DFT results

PBE run on rock-salt SnS (Fm-3m) finished: cell volume = 203.5 Å³, number of atoms in the cell = 8